Al5P2AsBi2 [I-4m2] by PET-MAD-S 1.6 (machine-learned potential) => conventional cell volume (Z = 2) 505.0 Å³
MgFeAg2 [Pmma] by r2SCAN => unit cell volume (32 atoms) 520.3 Å³, volume per atom 16.26 Å³
CaF2 [P4_2/mnm, #136] by PBE0 => unit cell volume (6 atoms) 96.24 Å³
Cs2NiCoO4 [C2] by r2SCAN+U => volume of the conventional unit cell 286.9 Å³, number of formula units Z 2
AlInSc2O6 [Cm, #8] by PBE => volume of the unit cell 230.9 Å³, number of formula units Z 2
Ge2Sb2Se5 [Cm, #8] by r2SCAN => cell volume 480.2 Å³, number of formula units Z 2, volume per atom 26.68 Å³
FePdB2 [Pmc2_1, #26] by SevenNet-l3i5 (machine-learned potential) (remark: doubtful: it relaxed to a cell whose proportions differ from the given one's by over 8%) => cell volume V (8 atoms) 77.59 Å³, volume per atom 9.699 Å³
Hf2AgN [Cmcm, #63] by HSE06 => cell volume (Z = 4) 252.2 Å³
YOs4Sb12 [Im-3, #204] by PBE => unit-cell volume 835.4 Å³, number of formula units Z 2, volume per atom 24.57 Å³
MnAlF5 [Immm, #71] by PBEsol => unit-cell volume (14 atoms) 170.8 Å³
NaIrTe2 [P-3m1, #164] by MS2 => volume of the conventional unit cell (4 atoms) 98.86 Å³, volume per atom 24.71 Å³
rhombohedral Sb2Se3 by PBE+D3(BJ) => unit cell volume (hexagonal axes) 393.9 Å³, number of atoms in the cell 15
orthorhombic CaCl2 [Pnnm] by vdW-DF-cx => volume of the unit cell (6 atoms) 164.2 Å³
LiAgV2Te3 [P63mc] by r2SCAN => unit-cell volume (Z = 2) 324.0 Å³
In2AlAs2Sb [P3m1, #156] by PBEsol => cell volume V (6 atoms) 170.4 Å³
LiAlC [F-43m, #216] by r2SCAN => volume of the conventional unit cell 117.4 Å³, number of formula units Z 4